Computed values

PET-OMat-S (machine-learned potential) gives tetragonal LaYCu2 (space group P4/mmm) a unit-cell volume of 90.25 Å³ and a number of formula units Z of 1.

PBEsol gives monoclinic ZrTaNbMo3C6 (space group Pm) a volume of the conventional unit cell (12 atoms) of 129.9 Å³ and a volume per atom of 10.83 Å³.

LDA gives tetragonal Ta3Au (space group P4/mmm) a cell volume of 68.28 Å³ and a number of formula units Z of 1.

PBEsol gives hexagonal NaLiSe2 (space group P63/mmc) a volume of the unit cell of 172.3 Å³ and a number of formula units Z of 2.

PBEsol predicts that CsTlMg2Cl6 (space group P-6m2) has a unit-cell volume (10 atoms) of 260.0 Å³.

rev-vdW-DF2 predicts that BaAg2C2O6 (space group P-3) has a conventional cell volume of 170.2 Å³, a number of atoms in the cell of 11 and a volume per atom of 15.47 Å³.

HSE06+D3(BJ) gives trigonal HfZrTiO6 (space group P3m1) a unit cell volume of 115.2 Å³, a number of formula units Z of 1 and a volume per atom of 12.80 Å³.

PBE+U gives Mg2EuPd3In (space group Pmmn) a cell volume (14 atoms) of 298.5 Å³.

r2SCAN gives orthorhombic FeCoNi (space group Pnma) a volume of the unit cell of 132.5 Å³ and a number of atoms in the cell of 12.

SevenNet-l3i5 (machine-learned potential) predicts that TiMoCo6 (space group P-6m2) has a unit cell volume of 92.15 Å³ and a number of formula units Z of 1.

r2SCAN predicts that tetragonal ScIrPdGa (space group I-4m2) has a unit cell volume (Z = 2) of 123.4 Å³.

r2SCAN+rVV10 predicts that tetragonal PbPt2I6 (space group I4/mcm) has a volume of the conventional unit cell (Z = 4) of 1326 Å³.

r2SCAN+rVV10 gives Sr2Mn2O5 (space group Pbam) a unit-cell volume (Z = 2) of 221.4 Å³ and a volume per atom of 12.30 Å³.

SevenNet-l3i5 (machine-learned potential) predicts that NaMgBN2 (space group I-4m2) has a cell volume (10 atoms) of 151.8 Å³.

PBE+D3 gives hexagonal SrIn2As2 (space group P63/mmc) a unit cell volume of 281.6 Å³ and a number of atoms in the cell of 10.

HSE06 gives A15 V3Pb (space group Pm-3n) a unit-cell volume (Z = 2) of 122.3 Å³.

PBEsol gives tetragonal CuZn2ScS4 (space group I-42m) a unit cell volume (16 atoms) of 315.7 Å³ and a volume per atom of 19.73 Å³.

AM05 gives cubic Ni2ZrAl (space group Fm-3m) a cell volume V of 221.8 Å³ and a number of atoms in the cell of 16.

PBE+U predicts that rhombohedral Ba2EuSm4O9 (space group R3) has a cell volume (hexagonal axes) of 868.3 Å³, a number of formula units Z of 3 and a volume per atom of 18.09 Å³.

r2SCAN+U gives monoclinic Ca3Fe5O11 (space group Pm) a volume of the unit cell (38 atoms) of 407.7 Å³ and a volume per atom of 10.73 Å³.

r2SCAN+rVV10 gives monoclinic LaMg2I7 (space group C2/m) a unit-cell volume of 1467 Å³, a number of formula units Z of 4 and a volume per atom of 36.68 Å³.

PET-OMat-S (machine-learned potential) predicts that tetragonal Y2TiNbGe2 (space group P-4m2) has a cell volume V (6 atoms) of 127.3 Å³.

rigid-ion Morse (force field) predicts that MgZnO2 (space group P3m1) has a unit-cell volume of 47.37 Å³ and a number of formula units Z of 1.

MACE-MPA-0 (machine-learned potential) predicts that tetragonal NbIrCo2 (space group P4/mmm) has a unit-cell volume of 52.89 Å³ and a number of formula units Z of 1.